- Ta3B (space group P42/n): r2SCAN meta-GGA total magnetic moment per formula unit 0.00 μB
- K19BaO(CN2)8F3 (space group C2): r²SCAN+rVV10 net moment 0.00 μB/formula unit
- Ta7(P2O7)8 (space group P-1): r2SCAN meta-GGA (remark: the magnetic order is undecided) total magnetic moment per formula unit 3.00 μB
- CeY2In3 (space group P4/mmm): DFT-LDA (remark: another spin order may be lower) total spin moment per formula unit 0.61 μB